Simulation summary

Sn2AlAgP4 (I-4, No. 82) by r²SCAN+rVV10 with independent particles and HSE06's gap, at long wavelengths => zero-frequency birefringence at the independent-particle level 0.019, zero-frequency IPA refractive index n(0) 3.28
Ca3Al2N4 (P21/c) by r²SCAN with independent particles and HSE06's gap, at long wavelengths => zero-frequency birefringence at the independent-particle level 0.040, zero-frequency IPA refractive index n(0) 2.20
TiCdRb2Se4 (Fddd, No. 70) by r²SCAN with independent particles and HSE06's gap, at long wavelengths => zero-frequency birefringence at the independent-particle level 0.108, zero-frequency IPA refractive index n(0) 2.13
YSBr (Pmmn, No. 59) by r²SCAN with independent particles and HSE06's gap, at long wavelengths => zero-frequency birefringence at the independent-particle level 0.105, zero-frequency IPA refractive index n(0) 2.04
TiSrCl6 (P42/m, No. 84) by r²SCAN+rVV10 with independent particles and HSE06's gap, at long wavelengths => zero-frequency birefringence at the independent-particle level 0.031, zero-frequency IPA refractive index n(0) 1.93
barium dititanate (C2/m, No. 12) by r²SCAN with independent particles and HSE06's gap, at long wavelengths => zero-frequency birefringence at the independent-particle level 0.029, zero-frequency IPA refractive index n(0) 2.18
barium disulfide (C2/c, No. 15) by r²SCAN+rVV10 with independent particles and HSE06's gap, at long wavelengths => zero-frequency birefringence at the independent-particle level 0.341, zero-frequency IPA refractive index n(0) 2.17
Hg3Rb6Ge4O12 (P1, No. 1) by r²SCAN with independent particles and HSE06's gap, at long wavelengths => zero-frequency birefringence at the independent-particle level 0.141, zero-frequency IPA refractive index n(0) 1.86
ZrTiO4 (I-4m2) by r²SCAN with independent particles and G0W0's gap, at long wavelengths => zero-frequency birefringence at the independent-particle level 0.071, zero-frequency IPA refractive index n(0) 2.11 [experimental value: ZrTiO4 (Pbcn): refractive index 2.2 (film, at 500 nm)]
Hg2SnSe4 (I-4) by r²SCAN+rVV10 with independent particles and HSE06's gap, at long wavelengths => zero-frequency birefringence at the independent-particle level 0.037, zero-frequency IPA refractive index n(0) 3.01
olivine-type SnCa2S4 by r²SCAN+rVV10 with independent particles and HSE06's gap, at long wavelengths => zero-frequency birefringence at the independent-particle level 0.090, zero-frequency IPA refractive index n(0) 2.14